DFT results

CoCu intermetallic in Fd-3m, No. 227 was studied in PET-OMat-S (machine-learned potential), where its volume of the unit cell (32 atoms) equals 361.6 Å³.
YSc2InN (yttrium scandium indium nitride) in P4/mmm, No. 123 was studied in BLYP, where its volume of the unit cell (5 atoms) equals 100.9 Å³ and its volume per atom equals 20.18 Å³.
TaGeSi in Fdd2, No. 43 was studied in optB88-vdW, where its volume of the unit cell (24 atoms) equals 383.3 Å³ and its volume per atom equals 15.97 Å³.
Within r2SCAN, MnFeNiAl in F-43m is found to have a volume of the unit cell (Z = 4) of 188.5 Å³.
Ga3AlTeSe3 in P3m1, No. 156 was studied in HSE06+D3, where its volume of the unit cell equals 425.3 Å³ and its number of formula units Z equals 2.
Within LDA, Bi4GeTe7 in P-3m1, No. 164 is found to have a volume of the unit cell (Z = 1) of 376.2 Å³ and a volume per atom of 31.35 Å³.
Y5GeTe4 in I4/m was studied in r2SCAN+rVV10, where its volume of the unit cell equals 566.6 Å³ and its number of formula units Z equals 2.
Ca2Nb4Ir3Pt intermetallic in Amm2, No. 38 was studied in BEEF-vdW, where its volume of the unit cell equals 424.9 Å³ and its number of atoms in the cell equals 20.
KBr2Cl in P21/m, No. 11 was studied in r2SCAN+rVV10, where its volume of the unit cell equals 274.8 Å³ and its number of formula units Z equals 2.
Tl2AgBaBr5 (thallium silver barium bromide) in Cmc21, No. 36 was studied in r2SCAN+rVV10, where its volume of the unit cell (Z = 4) equals 1147 Å³.
Co2PdNi3 in P3m1 was studied in PET-OMat-S (machine-learned potential), where its volume of the unit cell (6 atoms) equals 70.17 Å³.
ZrMo3C2N2 in Pmmm, No. 47 was studied in PET-OMAD-S (machine-learned potential), where its volume of the unit cell equals 83.85 Å³, its number of formula units Z equals 1 and its volume per atom equals 10.48 Å³.
Within PBE, Tb2MnSb2 (terbium manganese antimonide) in Cmcm, No. 63 is found to have a volume of the unit cell (20 atoms) of 505.8 Å³.
Within r2SCAN+rVV10, Sn5Sb4Te3 in P-3m1 is found to have a volume of the unit cell (12 atoms) of 358.2 Å³.
Within r2SCAN, ScTi4In5 intermetallic in P4/mmm, No. 123 is found to have a volume of the unit cell of 197.2 Å³, a number of formula units Z of 1 and a volume per atom of 19.72 Å³.
Within r2SCAN+U, CdCo2O4 in Fd-3m is found to have a volume of the unit cell (56 atoms) of 583.0 Å³ and a volume per atom of 10.41 Å³.
Within PBEsol, YScAl2 intermetallic in P4/mmm, No. 123 is found to have a volume of the unit cell of 82.98 Å³ and a number of formula units Z of 1.
Within r2SCAN, PdSbO4 in P2/c, No. 13 is found to have a volume of the unit cell (12 atoms) of 138.2 Å³ and a volume per atom of 11.52 Å³.
Hf2ZrTiS4Se4 in C2/m, No. 12 was studied in PET-OMat-S+D3(BJ) (machine-learned potential), where its volume of the unit cell equals 533.0 Å³ and its number of formula units Z equals 2.
Within PBEsol, HfCrPd6 intermetallic in P4/mmm, No. 123 is found to have a volume of the unit cell (Z = 1) of 118.7 Å³ and a volume per atom of 14.84 Å³.
MgScZnGa intermetallic in Pmmm, No. 47 was studied in SCAN+rVV10, where its volume of the unit cell (4 atoms) equals 70.92 Å³.
Within PBEsol, Al3P2As in Pmn21, No. 31 is found to have a volume of the unit cell of 254.6 Å³ and a number of atoms in the cell of 12.
Within PET-OMAD-S (machine-learned potential), MgCdZnS3 in P3m1 is found to have a volume of the unit cell of 132.7 Å³ and a number of atoms in the cell of 6.
Mo2Al2CN3 in P3m1 was studied in PBE, where its volume of the unit cell (8 atoms) equals 78.03 Å³ and its volume per atom equals 9.754 Å³.
BeZnSeTe in R3m, No. 160 was studied in LDA, where its volume of the unit cell (hexagonal axes, 12 atoms) equals 256.9 Å³.
HfGeP in P4/nmm, No. 129 was studied in PBEsol, where its volume of the unit cell (6 atoms) equals 102.2 Å³.
tantalum monohydride (TaH) in Cccm, No. 66 was studied in vdW-DF3-opt2, where its volume of the unit cell equals 81.26 Å³, its number of atoms in the cell equals 8 and its volume per atom equals 10.16 Å³.
Sc2Ge2Se5 in P-3m1, No. 164 was studied in optB88-vdW, where its volume of the unit cell (9 atoms) equals 217.3 Å³ and its volume per atom equals 24.14 Å³.
Sr2CuFeN2 (strontium copper iron nitride) in P42/mnm, No. 136 was studied in r2SCAN, where its volume of the unit cell (12 atoms) equals 211.0 Å³.
FrCs5H2F4 in C2/m, No. 12 was studied in PBEsol, where its volume of the unit cell equals 670.4 Å³ and its number of atoms in the cell equals 24.
Within PBEsol, MgPb3SnTe5 (magnesium lead tin telluride) in R3m, No. 160 is found to have a volume of the unit cell (hexagonal axes, 30 atoms) of 943.6 Å³.
Within r2SCAN, Fe2MnSb (iron manganese antimonide) in Cmcm, No. 63 is found to have a volume of the unit cell of 236.2 Å³, a number of atoms in the cell of 16 and a volume per atom of 14.76 Å³.